formula & space group & method & remark & result \\
\hline
Cr$_2$CGe MAX phase & P6$_3$/mmc & DFT-PBEsol & - & cell volume V 86.80 Å³; number of atoms in the cell 8 \\
hexagonal Ti$_5$Al intermetallic & P-62m & MACE-MPA-0 (machine-learned potential) & - & unit cell volume (Z = 1) 100.7 Å³ \\
trigonal WNbSSe$_3$ & P3m1 & GFN1-xTB (tight binding) & doubtful: it relaxed to a cell whose proportions differ from the given one's by over 8% & cell volume V 213.6 Å³; number of formula units Z 2 \\
monoclinic HfSi$_5$Ge$_6$ & Cm & WC & - & volume of the unit cell 547.6 Å³; number of atoms in the cell 24; volume per atom 22.82 Å³ \\
rhombohedral Ag$_5$Zn$_3$Al$_3$ intermetallic & R3m & DFT-r2SCAN & - & conventional cell volume (hexagonal axes, 33 atoms) 527.3 Å³ \\
orthorhombic MgGa$_2$ intermetallic & Cmmm & DFT-r2SCAN & - & cell volume 216.6 Å³; number of formula units Z 4 \\
tetragonal rubidium vanadium bromide Rb$_2$VBr$_5$ & I4mm & DFT-r2SCAN & - & cell volume 585.2 Å³; number of atoms in the cell 16 \\
rhombohedral lead tin bromide PbSnBr$_6$ & R3 & DFT (LDA) & - & unit cell volume (hexagonal axes) 743.8 Å³; number of atoms in the cell 24 \\
monoclinic copper zirconate & P2$_1$ & DFT-r2SCAN & - & cell volume (Z = 8) 448.4 Å³ \\
tetragonal tantalum iridium gallium antimonide Ta$_2$Ir$_2$GaSb & I-42d & r2SCAN+rVV10 & - & unit cell volume (24 atoms) 449.8 Å³ \\
monoclinic barium gallium arsenide BaGa$_2$As$_2$ & P2$_1$/c & DFT-PBE & - & unit cell volume (20 atoms) 537.2 Å³; volume per atom 26.86 Å³ \\
NiGeO3 & R-3 & DFT-HSE06 & - & volume of the conventional unit cell (hexagonal axes) 288.1 Å³; number of atoms in the cell 30; volume per atom 9.602 Å³ \\